Calculated properties

At the HSE06 hybrid DFT level, Ba2CuHgO4 in P4/mmm shows a calculated smallest direct band-gap energy E_g,dir of 2.51 eV and a calculated band gap with SOC of 1.61 eV.